Computed values

* YNi₄P₃ (P4/mmm, tetragonal): DFT-r2SCAN unit cell volume (8 atoms) 104.6 Å³
* Sc2TiO (Cmmm): BEEF-vdW unit cell volume 131.1 Å³, number of atoms in the cell 8, volume per atom 16.39 Å³
* KPb₇Mo₈O₃₂ (I4̄, tetragonal): DFT-r2SCAN cell volume (Z = 2) 1425 Å³
* ScRh₂CuB (P4/mmm, tetragonal): DFT-HSE06 cell volume (Z = 1) 66.96 Å³